Calculated properties

According to r2SCAN meta-GGA, orthorhombic YAsS in No. 64 has a magnetic moment per formula unit of 0.00 μB.